DFT results

We ran HSE06 + SOC on electrons in the conduction band of Pd₂GeO₆ [C2/m] and found that its Seebeck coefficient α for a doping density of 1e+18/cm³ at 600 K is -615 μV K⁻¹, its Seebeck coefficient α for a doping density of 1e+19/cm³ at 600 K is -418 μV K⁻¹, its Seebeck coefficient α for a doping density of 1e+20/cm³ at 600 K is -233 μV K⁻¹ and its Seebeck coefficient α for a doping density of 1e+21/cm³ at 600 K is -115 μV K⁻¹.